Q: What does r2SCAN give for β′-ZnAg (Pm-3m, #221)?
A: The L* (CIELAB colour) is 83, the a* value is 19, the CIELAB b* (+ yellow, − blue) is 5 and the chroma in the CIE L*a*b* colour space is 20.

Q: What does r2SCAN give for monoclinic NbOF (P2_1/c, #14)?
A: The density is 5.48 g/cm3, the E_hull (compound itself excluded from the hull) is 110 meV per atom and the cohesive energy per atom is 6.12 eV atom⁻¹.

Q: What does r²SCAN with HSE06 band edges give for amorphous Al2O3 covered by Hf3Mg (remark: a learned potential made the glass; doubtful)?
A: The p-type Schottky barrier is 4.759 eV.

Task: estimate the r2SCAN result for FeIrS4 (P21/c).
Answer: computed band-gap energy 0.00 eV

Q: What does HSE06 give for trigonal U2ThRb3O9 (P3m1, #156)?
A: The computed band-gap energy is 2.87 eV.

Q: What does r2SCAN give for orthorhombic Ag6Mg6Sr (Immm, #71)?
A: The PDOS(EF) of strontium 4d orbitals per eV per atom of Sr is 1.09 and the PDOS(EF) of silver 4d orbitals per eV per atom of Ag is 0.040.

Q: What does r²SCAN+rVV10 give for orthorhombic Sn2AuCuSe4 (Fmm2, #42)?
A: The imaginary part of the interband dielectric function at 3 eV is 9.9 and the imaginary part of the interband dielectric function at 5 eV is 9.8.

Q: What does r2SCAN give for ZrMnNiSi2 (I-4m2)?
A: The volume-normalized absorption cross section of a small nanosphere in water (400–700 nm) is 14 μm²/μm³ and the volume-normalized absorption cross section of a small nanosphere in water (700–1350 nm) is 5.0 μm²/μm³.

Task: estimate the r2SCAN result for a (1 1 0)-oriented surface of monoclinic HgAg2SiTe2Se2 (C2, #5).
Answer: specific surface energy 0.21 J/m2

Q: What does PET-OMat-S (machine-learned potential) give for rhombohedral Au2Sc2C (R-3m, #166)?
A: The lowest optical phonon frequency at Γ (imaginary shown as negative) is 51.04 cm^-1.

Task: estimate the r²SCAN+rVV10 with HSE06 band edges result for Li on Zn's site in MgCd2ZnTe4 (I-4).
Answer: charge-state transition level (0/-1) referenced to the VBM 0.10 eV and charge-state transition level (0/-1) under the CBM 2.04 eV

Q: What does r²SCAN+U+rVV10 give for monoclinic AuMn5Cl12 (C2/m, #12)?
A: The energy above the ground-state hull is 36 meV per atom, the density is 3.59 g/cm3 and the spin-orbit-corrected formation energy per atom is -1.383 eV atom⁻¹.

Task: estimate the PBEsol result for trigonal Bi2Sr2Ba (P-3m1, #164).
Answer: density 5.905 g/cm3, average distance from each atom to its closest neighbor 3.437 Å, unit-cell parameter a 5.712 Å, unit cell dimension c 7.270 Å and average of the 8 shortest interatomic distances from the Bi site 3.547 Å

Q: What does DD-r²SCANH give for tetragonal Al2GaP2Sb (I-4m2, #119) (+1% biaxial strain parallel to (001))?
A: The computed minimum direct energy gap is 1.794 eV.

Q: What does HSE06 give for TlSe-type InTlSe2?
A: The hole Fermi surface complexity factor (HSE06) is 1.4, the smallest eigenvalue of the HSE06 hole effective mass tensor is 0.37 m₀, the HSE06-calculated hole mass mh along the highest-mass direction is 1.94 m₀, the smallest HSE06 direct gap between the top two valence bands near the band edge is 0.90 eV, the assured HSE06 complexity factor for holes is 1.4 and the assured hole density-of-states effective mass (HSE06) is 0.63 m₀.

Q: What does r2SCAN give for MgAs2O6 (P-31m) (at 600 K)?
A: The 50% quantile of the κL-weighted phonon frequency distribution is 127 cm^-1 and the 90% quantile of the κL-weighted phonon frequency distribution is 372 cm^-1.